First-principles data

Nb2Ni [P42/mnm]
functional: r2SCAN
share of the positive part of the expansion at 300 K that modes with a negative Grüneisen parameter cancel, by r2SCAN: 0.00 %
mean linear thermal expansion at 300 K in the full quasi-harmonic approximation by r2SCAN: 7.6 10⁻⁶/K
thermal stress on silicon for each kelvin (from the expansion by r2SCAN): 1.56 MPa/K

YRuO4 [P21/c]
functional: r2SCAN
share of the positive part of the expansion at 300 K that modes with a negative Grüneisen parameter cancel, by r2SCAN: 3 %
mean linear thermal expansion at 300 K in the full quasi-harmonic approximation by r2SCAN: 6.0 10⁻⁶/K
thermal pressure coefficient from 300 to 1000 K by r2SCAN: 3.50 MPa/K